Calculated properties

YOCl [R-3m]; r2SCAN+rVV10 and r2SCAN; Fröhlich electron-phonon coupling parameter for holes 4.75; hole-polaron binding energy Eb 276 meV; mean energy of the longitudinal polar phonons 54 meV
SrZnSnSe4 [Ama2]; r2SCAN+rVV10 and r2SCAN; Fröhlich electron-phonon coupling parameter for holes 1.57; hole-polaron binding energy Eb 37 meV; effective mass of the hole polaron 1.2 m_0; mean energy of the longitudinal polar phonons 23 meV
Cs2S2O3·H2O [C2/m]; r2SCAN; Fröhlich electron-phonon coupling parameter for holes 18.6; mean energy of the longitudinal polar phonons 26 meV
CuCdVO4 [Cmcm]; r2SCAN; Fröhlich electron-phonon coupling parameter for holes 2.80; hole-polaron binding energy Eb 115 meV; effective mass of the hole polaron 3.2 m_0; mean energy of the longitudinal polar phonons 39 meV